La5RuGe2 in Pbam, #55 | r²SCAN | average interband dielectric loss factor ε″ over the 800–2500 nm band: 29
Pnma PtSi(101) on F-43m ZnSe(110) | r2SCAN+rVV10 | shortest interfacial contact distance: 2.50 Å | interface dipole: -0.01 eV
AgPtSbO6 in P-31c, #163 | r²SCAN | mean Ag spin magnetic moment including the spin polarization it induces: 1.04 Bohr magnetons
TiMn2Ga3 in Cmmm, #65 | r²SCAN | formation energy per atom: -0.3 eV per atom
CaPtSi in P213, #198 | r²SCAN | plasma energy: 2.85 eV | rms band velocity at the Fermi level: 6.15 ×10⁵ m/s | interconnect figure of merit ρλ: 37.7 ×10⁻¹⁶ Ω m²
BaPd2As2 in P4/nmm | r²SCAN | Ba 5d projected DOS at the Fermi level (states/eV per Ba atom): 0.42 | Pd 4d projected DOS at the Fermi level (states/eV per Pd atom): 0.44 | As 4s projected DOS at the Fermi level (states/eV per As atom): 0.047 | As 4p projected DOS at the Fermi level (states/eV per As atom): 0.63
Li2CdGeO4 in Pmn21, #31 | r²SCAN | C11: 183 GPa | C12: 73.1 GPa | C13: 72.8 GPa | C22: 102 GPa | C23: 40.5 GPa | C33: 140 GPa
CaFe3Si4O12 in C2 | r2SCAN+U | avg. Bader charge (Ca): 1.63 e | avg. Bader charge (Fe): 1.51 e | avg. Bader charge (Si): 3.32 e | avg. Bader charge (O): -1.62 e